We ran r²SCAN on La3RhIr (C2/m) and found that its ε2 at 0.5 eV excluding the intraband (Drude) term is 42, its ε2 at 0.75 eV excluding the intraband (Drude) term is 36, its ε2 at 1 eV excluding the intraband (Drude) term is 29, its ε2 at 1.25 eV excluding the intraband (Drude) term is 22, its ε2 at 1.5 eV excluding the intraband (Drude) term is 20 and its ε2 at 2 eV excluding the intraband (Drude) term is 15.
When orthorhombic ZnAg3Ba2 (Fmmm) is calculated with r²SCAN, the ε2 at 0.5 eV excluding the intraband (Drude) term is 34, the ε2 at 0.75 eV excluding the intraband (Drude) term is 27, the ε2 at 1 eV excluding the intraband (Drude) term is 24, the ε2 at 1.25 eV excluding the intraband (Drude) term is 20, the ε2 at 1.5 eV excluding the intraband (Drude) term is 19 and the ε2 at 2 eV excluding the intraband (Drude) term is 11.